| Compound | Space group | System | Theory | Remark | Result |
|---|---|---|---|---|---|
| MgCd3O4 | P-43m | Li substitutional on Cd (Li_Cd) | r²SCAN with HSE06 band edges | - | unpaired electron count at charge +1 0.00; unpaired electron count at charge 0 1; unpaired electron count at charge -1 0.00 |
| IrF3 | R-3c | interstitial Cu | r²SCAN with HSE06 band edges | - | unpaired electron count at charge +1 0.00; unpaired electron count at charge 0 1 |
| Si2SeS3 | Cm | F on S's site, site 2a at 0.12 0 0.91 | r²SCAN+rVV10 with HSE06 band edges | - | unpaired electron count at charge +1 0.00; unpaired electron count at charge 0 1; unpaired electron count at charge -1 0.00 |
| Al2O3 | Pna21 | C on O's site, site 4a at 0.02 0.82 0.13 | r²SCAN with HSE06 band edges | - | unpaired electron count at charge +4 0.00; unpaired electron count at charge +3 1; unpaired electron count at charge +2 2; unpaired electron count at charge +1 1; unpaired electron count at charge 0 0.00; unpaired electron count at charge -1 1 |
| MgCd2S3 | Imm2 | In substitutional on Cd (In_Cd) | r²SCAN with HSE06 band edges | further charges may be stable | unpaired electron count at charge +1 0.00; unpaired electron count at charge 0 1 |
| palmierite-type barium orthophosphate | - | native O interstitial (O_i) | r²SCAN with HSE06 band edges | - | unpaired electron count at charge +2 0.00; unpaired electron count at charge +1 1; unpaired electron count at charge 0 0.00; unpaired electron count at charge -1 1; unpaired electron count at charge -2 0.00 |
| FrSc(SeO4)2 | P-3 | F substitutional on O (F_O), site 2d at 1/3 2/3 0.13 | r²SCAN with HSE06 band edges | - | unpaired electron count at charge +1 0.00; unpaired electron count at charge 0 1; unpaired electron count at charge -1 0.00 |
| DyPSe3S | P-1 | Br substitutional on Se (Br_Se), site 2i at 0.43 0.26 0.38 | r²SCAN+rVV10 with HSE06 band edges | - | unpaired electron count at charge +1 0.00; unpaired electron count at charge 0 1; unpaired electron count at charge -1 0.00 |
| TiGeO4 | P21/c | H at an interstitial site (H_i) | r²SCAN with HSE06 band edges | further charges may be stable | unpaired electron count at charge +1 0.00; unpaired electron count at charge 0 1 |
| Mg2SnGeN4 | Pmn21 | N vacancy defect (v_N), site 2a at 0 0.36 0.11 | r²SCAN with HSE06 band edges | - | unpaired electron count at charge +3 0.00; unpaired electron count at charge +2 1; unpaired electron count at charge +1 0.00; unpaired electron count at charge 0 1 |
| ZnRh2Se4 | Fd-3m | Se vacancy defect (v_Se) | r²SCAN with HSE06 band edges | - | unpaired electron count at charge +2 0.00; unpaired electron count at charge +1 1; unpaired electron count at charge 0 0.00; unpaired electron count at charge -1 1 |
| GaAlO3 | R32 | Ga vacancy defect (v_Ga) | r²SCAN with HSE06 band edges | - | unpaired electron count at charge -2 1; unpaired electron count at charge -3 0.00 |
| Mg8B5N10I | Imma | C substitutional on N (C_N), site 16j at 0.14 0.12 0.1 | r²SCAN with HSE06 band edges | - | unpaired electron count at charge 0 1; unpaired electron count at charge -1 0.00 |
| Zn3GaAlSe6 | R3 | Ga antisite on the Zn site (Ga_Zn) | r²SCAN with HSE06 band edges | - | unpaired electron count at charge +1 0.00; unpaired electron count at charge 0 1; unpaired electron count at charge -1 0.00 |
| MgScGaO4 | Imma | vanadium substitutional on Mg | r²SCAN with HSE06 band edges | - | unpaired electron count at charge +3 0.00; unpaired electron count at charge +2 1; unpaired electron count at charge +1 2; unpaired electron count at charge 0 3 |
| α-silicon nitride | - | Li substitutional on Si (Li_Si), site 6c at 0.08 0.51 0 | r²SCAN with HSE06 band edges | - | unpaired electron count at charge -3 0.00 |